Calculated properties

PET-MAD-S 1.6 (machine-learned potential) gives V2Zr2C3N (space group R-3m) a cell volume V (hexagonal axes) of 261.0 Å³ and a number of formula units Z of 3.
PET-OMat-S (machine-learned potential) predicts that NaAg3Sb4Se7S (space group R3m) has a cell volume V (hexagonal axes, 48 atoms) of 1169 Å³ and a volume per atom of 24.36 Å³.
PET-OMat-S (machine-learned potential) predicts that RhGa2 (space group Fm-3m) has a cell volume V (Z = 4) of 207.6 Å³.
r2SCAN meta-GGA predicts that Sc3SeS2 (space group P63/mmc) has a cell volume V of 222.4 Å³ and a number of atoms in the cell of 12.
SevenNet-0 (machine-learned potential) predicts that Mg4CuSe5 (space group I4/mmm) has a cell volume V (Z = 2) of 407.2 Å³ and a volume per atom of 20.36 Å³.
DFT-LDA predicts that Ru4Co2CuNiAl4 (space group C2/m) (remark: doubtful) has a cell volume V of 288.8 Å³ and a number of atoms in the cell of 24.
r2SCAN meta-GGA predicts that MnCo3Al4 (space group R-3m) has a cell volume V (hexagonal axes) of 290.2 Å³ and a number of formula units Z of 3.
r²SCAN+rVV10 predicts that Cu3Au-type TiZn3 has a cell volume V of 57.86 Å³ and a number of atoms in the cell of 4.
r2SCAN meta-GGA predicts that MgZnO2 (space group Pmmn) has a cell volume V of 152.3 Å³ and a number of formula units Z of 4.
r2SCAN meta-GGA predicts that HfTaNbWC4 (space group Cm) has a cell volume V (Z = 2) of 179.5 Å³.
r2SCAN meta-GGA gives γ-triphosphorus pentanitride a cell volume V (16 atoms) of 149.9 Å³.
r2SCAN meta-GGA predicts that CoRhAu (space group P4/nmm) (remark: doubtful) has a cell volume V of 86.64 Å³ and a number of formula units Z of 2.
LAK predicts that CrCo2PdN (space group P4/mmm) has a cell volume V of 61.13 Å³ and a number of formula units Z of 1.
r²SCAN+rVV10 gives Cu2ZnGeTeS3 (space group P1) a cell volume V (Z = 1) of 161.7 Å³.
r²SCAN+rVV10 predicts that ordered YTe0.5Se0.5 (space group R-3m) has a cell volume V (hexagonal axes, 12 atoms) of 315.6 Å³.
r²SCAN+rVV10 gives CsPuGeS3 (space group P21/m) a cell volume V of 364.7 Å³ and a number of formula units Z of 2.